{"formula": "FeRh₃Al₂", "sg": "P4/mmm", "case": "-3% uniaxial strain along [100]", "xc": "PBEsol", "lowest zone-center optical phonon frequency (negative if imaginary) [1/cm]": 121.1}
{"formula": "ZrS3", "sg": "P21/m", "case": "+2.25% uniaxial strain along [100], other dimensions held", "xc": "rev-vdW-DF2", "lowest zone-center optical phonon frequency (negative if imaginary) [1/cm]": 77.02}
{"formula": "YPd₂Al₃", "sg": "P6/mmm", "case": "+3% biaxial strain in the (10-10) plane", "xc": "HISS", "lowest zone-center optical phonon frequency (negative if imaginary) [1/cm]": 117.8}
{"formula": "CaNi₂SiAs", "sg": "I4mm", "xc": "PET-OMat-S (machine-learned potential)", "lowest zone-center optical phonon frequency (negative if imaginary) [1/cm]": 108.9}
{"formula": "Y₂AgAl₇", "sg": "P4̄m2", "xc": "PBEsol", "lowest zone-center optical phonon frequency (negative if imaginary) [1/cm]": 61.67, "phonon-limited in-plane resistivity ρ_ab at 300 K [micro-ohm cm]": 39.11, "e-ph resistivity at 300 K (I ∥ c) [micro-ohm cm]": 54.11, "electron-phonon coupling constant λ": 0.425, "mean free path of electrons at 300 K [nm]": 5.607}
{"formula": "TiIr₅P", "sg": "P4/mmm", "xc": "r²SCAN", "lowest zone-center optical phonon frequency (negative if imaginary) [1/cm]": 104.9}
{"formula": "AgHS", "sg": "Aem2", "case": "-1.5% biaxial strain in the (100) plane", "xc": "r²SCAN+D3(BJ)", "remark": "doubtful: it relaxed to a cell whose proportions differ from the given one's by over 8%", "lowest zone-center optical phonon frequency (negative if imaginary) [1/cm]": 50.25}
{"formula": "Cu3Au-type Pt₃In", "case": "+0.75% uniaxial strain along [111]", "xc": "HSE06", "lowest zone-center optical phonon frequency (negative if imaginary) [1/cm]": 102.5}
{"formula": "Li₃UO₄", "sg": "I4/mmm", "case": "+2% uniaxial strain along [100]", "xc": "PBEsol", "lowest zone-center optical phonon frequency (negative if imaginary) [1/cm]": 141.7}
{"formula": "ZnCdSSe", "sg": "Cm", "xc": "r²SCAN", "lowest zone-center optical phonon frequency (negative if imaginary) [1/cm]": 41.28, "one-third of the trace of the high-frequency dielectric tensor": 5.885, "directionally averaged long-wavelength refractive index": 2.426}
{"formula": "AgSnF₆", "sg": "P1̄", "case": "+3% biaxial strain in the (001) plane", "xc": "PBEsol", "lowest zone-center optical phonon frequency (negative if imaginary) [1/cm]": 57.20}
{"formula": "TiMoRu₃Co₃", "sg": "P4̄m2", "xc": "PBEsol", "lowest zone-center optical phonon frequency (negative if imaginary) [1/cm]": 143.9, "phonon-limited in-plane resistivity ρ_ab at 300 K [micro-ohm cm]": 16.54, "e-ph resistivity at 300 K (I ∥ c) [micro-ohm cm]": 28.96, "electron-phonon coupling constant λ": 0.457, "mean free path of electrons at 300 K [nm]": 4.770}
{"formula": "SnSiO₄", "sg": "C222₁", "xc": "r²SCAN", "lowest zone-center optical phonon frequency (negative if imaginary) [1/cm]": 60.86}
{"formula": "MnAl", "sg": "Cmcm", "xc": "PET-OMat-S (machine-learned potential)", "lowest zone-center optical phonon frequency (negative if imaginary) [1/cm]": 79.95}
{"formula": "CoPtPdNi", "sg": "I4̄m2", "xc": "PBEsol", "lowest zone-center optical phonon frequency (negative if imaginary) [1/cm]": 124.6}
{"formula": "Hg2Te2Se3S", "sg": "Cm", "case": "+1.5% biaxial strain in the (001) plane", "xc": "r²SCAN+D3(BJ)", "lowest zone-center optical phonon frequency (negative if imaginary) [1/cm]": -59.31}
{"formula": "ScGa2AlN4", "sg": "P3m1", "xc": "PET-OMat-S (machine-learned potential)", "lowest zone-center optical phonon frequency (negative if imaginary) [1/cm]": 90.77}
{"formula": "LaTaO₄", "sg": "P2/c", "xc": "PBEsol", "lowest zone-center optical phonon frequency (negative if imaginary) [1/cm]": 102.8, "isotropic average of the lattice thermal conductivity tensor at 300 K [W/m-K]": 6.186, "lattice thermal conductivity (κ_xx + κ_yy + κ_zz)/3 at 300 K with one isotope per element [W/m-K]": 6.188}
{"formula": "CdSnGeO₄", "sg": "Pmc2₁", "xc": "MACE-MPA-0 (machine-learned potential)", "remark": "doubtful: it relaxed to a cell whose proportions differ from the given one's by over 8%", "lowest zone-center optical phonon frequency (negative if imaginary) [1/cm]": 48.19}
{"formula": "Ta₂NbAsB₂", "sg": "Amm2", "case": "on the lattice of Ta2NbAsP2", "xc": "r²SCAN", "lowest zone-center optical phonon frequency (negative if imaginary) [1/cm]": -108.5}
{"formula": "SnS2", "sg": "R-3m", "xc": "rVV10", "lowest zone-center optical phonon frequency (negative if imaginary) [1/cm]": 24.91}
{"formula": "TaHfInC", "sg": "P-6m2", "xc": "HSE06", "lowest zone-center optical phonon frequency (negative if imaginary) [1/cm]": 52.50}
{"formula": "RbMg₄PAs₂", "sg": "P4/mmm", "xc": "r²SCAN", "lowest zone-center optical phonon frequency (negative if imaginary) [1/cm]": 42.69, "isotropic average of the lattice thermal conductivity tensor at 300 K [W/m-K]": 2.264, "basal-plane (⊥ c) lattice thermal conductivity at T = 300 K [W/m-K]": 3.048, "c-axis phonon thermal conductivity κ_ph at T = 300 K [W/m-K]": 0.695, "lattice thermal conductivity (κ_xx + κ_yy + κ_zz)/3 at 300 K with one isotope per element [W/m-K]": 2.313}
{"formula": "C2BiO3", "sg": "C2/m", "xc": "LDA", "remark": "doubtful: it relaxed to a cell whose proportions differ from the given one's by over 8%", "lowest zone-center optical phonon frequency (negative if imaginary) [1/cm]": 31.59}